- titanium(IV) selenide [I4_1/amd]: DFT (PBEsol) unit cell volume 255.4 Å³, number of formula units Z 4
- GaAsS4 [I-4]: AM05 unit cell volume 294.4 Å³, number of atoms in the cell 12
- NH4I [P4/nmm]: r2SCAN+rVV10 unit cell volume 158.9 Å³, number of formula units Z 2, volume per atom 13.24 Å³
- ScNi5 [F-43m]: r2SCAN meta-GGA unit cell volume (Z = 4) 292.3 Å³
- CaAg2Ge2 [I4/mmm]: DFT (PBEsol) unit cell volume 198.4 Å³, number of atoms in the cell 10
- rutile FeF2 [P42/mnm]: LAK unit cell volume (Z = 2) 73.56 Å³
- Ba2STe [R-3m]: PBEsol+D3(BJ) unit cell volume (hexagonal axes) 424.3 Å³, number of formula units Z 3, volume per atom 35.36 Å³
- Si6GeC5 [P31m]: DFT (PBE) unit cell volume (Z = 1) 144.2 Å³